| formula | symmetry | theory | spontaneous polarization P_s [μC cm⁻²] | ferroelectric switching barrier (upper bound) [meV per atom] | polar well depth ΔE per atom (upper bound) [meV per atom] | upper bound on the theoretical polarization switching field [MV/cm] | energy difference ΔE (non-polar reference minus polar structure) [meV per atom] |
|---|---|---|---|---|---|---|---|
| barium yttrium scandium telluride (Ba2YScTe5) | Cmc21 | r2SCAN+rVV10 | 24.3 | 57.3 | 57.3 | 44.3 | 57.3 |